Simulation summary

With hybrid DFT (HSE06), we obtain for Mg on Al's site in CuPt-ordered GaAlAs2 [R3m] a transition level above valence band (0/-1) of 0.04 eV and a transition level below conduction band (0/-1) of 1.67 eV.
Calculations on interstitial H in PbIBr [Pnma] with r2SCAN+rVV10 with HSE06 band edges yield a transition level above valence band (+1/-1) of 1.99 eV and a transition level below conduction band (+1/-1) of 1.27 eV.
Calculations on interstitial H in Y2SiO5 [P21/c] with r2SCAN with HSE06 band edges yield a transition level above valence band (+1/-1) of 4.15 eV and a transition level below conduction band (+1/-1) of 2.37 eV.
Calculations on Si on Al's site next to a vacancy of O in α-Al2O3 [R-3c] with PBE0 (remark: Si_Al–v_O can rearrange into a lower defect) yield a transition level above valence band (+3/+2) of 3.46 eV, a transition level above valence band (+2/+1) of 3.77 eV, a transition level above valence band (+1/-1) of 6.67 eV and a transition level above valence band (-1/-2) of 7.28 eV.